First-principles data

r²SCAN gives BaPb2 (space group Pnma, orthorhombic) a net magnetic moment of 0.00 μB per atom.
PBEsol gives ordered Rb0.5Li0.5GaS2 (space group I-4, tetragonal) a lowest optical phonon at the zone centre (negative if imaginary) of 62.70 cm⁻¹.
SevenNet-0 (machine-learned potential) gives ordered In0.25Ga0.75Sb (space group Pmm2, orthorhombic) a volume of 31.6 Å³ per atom.
r²SCAN predicts that Co3CuGa4 (space group P4/mmm, tetragonal) has a plasma frequency of 4.18 eV, a rms Fermi velocity of 5.14 ×10⁵ m/s, a resistivity times mean free path of 14.8 ×10⁻¹⁶ Ω m², a lowest plasma frequency of 2.50 eV, a highest plasma frequency of 4.81 eV and a resistivity times mean free path along best axis of 11.2 ×10⁻¹⁶ Ω m².
r²SCAN predicts that LaPaC2 (space group R-3m, rhombohedral) has a net magnetic moment of 0.00 μB per atom.
r²SCAN predicts that PtRu2O6 (space group P-3m1, trigonal) has a theoretical band gap of 0.16 eV.
r²SCAN gives Pt2Au3 (space group R-3m, rhombohedral) a mean energy of a set of vacancies of 0.50 eV.
r2SCAN+SOC gives BaCu2GeS4 (space group P3121) a undoped carriers of each sign (900 K) of 1.8e+16 per cm³.